First-principles data

1. an amorphous solid of 30.0% CaO, 10.0% Al2O3, 60.0% SiO2 by moles: r²SCAN+rVV10 (remark: a learned potential made the glass) site-averaged Al Born charge 2.71 e, site-averaged Ca Born charge 2.36 e, site-averaged O Born charge -1.73 e, site-averaged Si Born charge 3.10 e
2. HgMnGa4Se8 [C2, no. 5]: r²SCAN+rVV10 average partial charge on mercury by Bader partitioning 0.41 e, average partial charge on manganese by Bader partitioning 1.13 e, average partial charge on gallium by Bader partitioning 1.07 e, average partial charge on selenium by Bader partitioning -0.73 e
3. Pb4O2(SO4)(OH)2 [P-1, no. 2]: r²SCAN+rVV10 elastic constant C45 1.5 GPa, elastic constant C46 -0.9 GPa, elastic constant C56 2.1 GPa
4. BaLa2O4 [Fd-3m]: DFT (r2SCAN) electric field gradient (EFG) Vzz at barium nuclei 0.00 ×10²¹ V/m², electric field gradient (EFG) Vzz at lanthanum nuclei -17.1 ×10²¹ V/m², asymmetry parameter of the electric field gradient at La 0.00, magnitude of the La quadrupole coupling constant 85.2 MHz, highest NQR transition frequency for La 18.2 MHz, electric field gradient (EFG) Vzz at oxygen nuclei -0.59 ×10²¹ V/m²
5. Au2In2Se3S [C2]: r²SCAN+rVV10 and r²SCAN elastic constant C11 37.4 GPa, elastic constant C12 29.1 GPa, elastic constant C13 16.3 GPa, elastic constant C22 51.5 GPa, elastic constant C23 27.0 GPa, elastic constant C33 57.7 GPa
6. Zn2TiO4 [C2/m, no. 12]: DFT (r2SCAN) magnitude of the Ti quadrupole coupling constant 23.0 MHz, highest NQR transition frequency for Ti 4.83 MHz
7. SrPd4As3 [P4/mmm, no. 123]: DFT (r2SCAN) absorption cross section per unit volume of a small sphere in water from 400 to 700 nm 22 μm²/μm³, absorption cross section per unit volume of a small sphere in water from 700 to 1350 nm 8.9 μm²/μm³
8. (100)-oriented Sc2RuIn surface [P4/mmm, no. 123], a half-occupied layer of Sc termination above RuIn: DFT (r2SCAN) surface energy γ 1.88 J/m²
9. Sc5Ir4Sn [P4/mmm]: DFT (r2SCAN) Sn 5p electron count per atom (filled states) 3.0, tin 5p band centre (filled states only, Fermi level at zero) -3.10 eV
10. C16H19NO2 [P21]: r²SCAN+rVV10 C 2p electron count per atom (filled states) 2.8, centroid of the occupied C 2p PDOS (E_VBM = 0) -4.92 eV, H 1s electron count per atom (filled states) 0.7, centroid of the occupied H 1s PDOS (E_VBM = 0) -5.61 eV, O 2p electron count per atom (filled states) 4.4, centroid of the occupied O 2p PDOS (E_VBM = 0) -4.32 eV
11. La2MgPt4Sn3 [P-4m2, no. 115]: DFT (r2SCAN) ρλ along the worst axis 44.8 ×10⁻¹⁶ Ω m²
12. WO3 [P2_1/c, no. 14]: r²SCAN+U formation energy per atom -2.20 eV atom⁻¹; vs observed: WO3 (monoclinic, P21/c): formation enthalpy -842.7 kJ/mol (298 K)